CoGaNbO6 [Pnc2] / r2SCAN+U / cell volume (36 atoms): 362.5 Å³
Cr₃RuAs₄ [P2/m, monoclinic] / PBE / cell volume (8 atoms): 132.7 Å³
C₁₃H₁₅IO₄ [P1, triclinic] / r2SCAN+rVV10 / cell volume (Z = 2): 623.7 Å³
C₂GeSi [C2/m, monoclinic] / r2SCAN / cell volume: 192.3 Å³ / number of formula units Z: 4
Y₄PtTe [P2₁/m, monoclinic] / r2SCAN / cell volume: 337.8 Å³ / number of formula units Z: 2
Cs2KCuF6 [Fm-3m] / r2SCAN / cell volume: 716.4 Å³ / number of formula units Z: 4 / volume per atom: 17.91 Å³
TaNb₂AsBi₂ [Imm2, orthorhombic] / SG4 / cell volume: 495.1 Å³ / number of formula units Z: 4 / volume per atom: 20.63 Å³
MoAg₃S₄ [Fmm2, orthorhombic] / SevenNet-0 (machine-learned potential) / cell volume (32 atoms): 754.8 Å³
TiVO4 [P2] / PET-OMat-S (machine-learned potential) / cell volume: 360.3 Å³ / number of formula units Z: 3
PrCdPO [R3̄m, rhombohedral] / r2SCAN+rVV10 / cell volume (hexagonal axes, 24 atoms): 475.2 Å³
Rb₃NbSe₃Te [R3m, rhombohedral] / r2SCAN / cell volume (hexagonal axes, Z = 3): 909.6 Å³
Na₄H₈InBO₈Cl₂ [P4̄m2, tetragonal] / mBEEF / cell volume: 278.3 Å³ / number of formula units Z: 1
PtCoAl₃ [P2₁/m, monoclinic] / PET-OMat-S (machine-learned potential) / cell volume (Z = 2): 150.1 Å³
HgRhSiO₄(OH) [Pnma, orthorhombic] / PBEsol / cell volume (Z = 4): 375.5 Å³
CaCo₄Ga₈ [I4/mmm, tetragonal] / PBE / cell volume: 379.1 Å³ / number of atoms in the cell: 26
Ba₆ScAl₃O₁₂ [Amm2, orthorhombic] / PBEsol / cell volume: 664.6 Å³ / number of formula units Z: 2 / volume per atom: 15.10 Å³
Mn3W2O12 [P-3] / PBE / cell volume (Z = 1): 210.5 Å³ / volume per atom: 12.38 Å³
half-Heusler titanium nickel stannide / RPBE / cell volume (12 atoms): 216.0 Å³
ZnIn₂SnN₄ [I4̄2m, tetragonal] / r2SCAN / cell volume (16 atoms): 232.5 Å³ / volume per atom: 14.53 Å³
Ti₇W₆O₃₀ [P3, trigonal] / r2SCAN / cell volume: 529.8 Å³ / number of formula units Z: 1
Ca₂Ge₇O₁₆ [P4̄b2, tetragonal] / r2SCAN / cell volume: 601.5 Å³ / number of atoms in the cell: 50
CdGa₄Bi₄O [R3m, rhombohedral] / MACE-MPA-0 (machine-learned potential) / cell volume (hexagonal axes, Z = 3): 878.8 Å³ / volume per atom: 29.29 Å³
RbCu₂VS₄ [Ama2, orthorhombic] / PBE / cell volume: 767.7 Å³ / number of formula units Z: 4 / volume per atom: 23.99 Å³
La2AgIn3 [P3m1] / MS1 / cell volume (Z = 1): 164.5 Å³
face-centered cubic iridium / rSCAN / cell volume: 57.22 Å³ / number of atoms in the cell: 4
KNi₃HgS₂ [R3̄m, rhombohedral] / r2SCAN / cell volume (hexagonal axes, 21 atoms): 437.6 Å³ / volume per atom: 20.84 Å³
Li₅CuSi₃O₉ [P2₁, monoclinic] / r2SCAN / cell volume (36 atoms): 362.2 Å³ / volume per atom: 10.06 Å³
C₄H₂₀MnN₄O₁₈V₆ [P1̄, triclinic] / r2SCAN+U+rVV10 / cell volume: 510.4 Å³ / number of formula units Z: 1
Na₂LiSbS₄ [P4̄2m, tetragonal] / optB86b-vdW / cell volume (8 atoms): 285.6 Å³
Li₂SnTe₃ [Cc, monoclinic] / HSE06 / cell volume: 782.6 Å³ / number of formula units Z: 4
MoSeTe [R3m, rhombohedral] / rev-vdW-DF2 / cell volume (hexagonal axes): 205.6 Å³ / number of formula units Z: 3
AlGa₃S₂Se₄ [P1, triclinic] / PET-MAD-S 1.6 (machine-learned potential) / cell volume: 242.9 Å³ / number of formula units Z: 1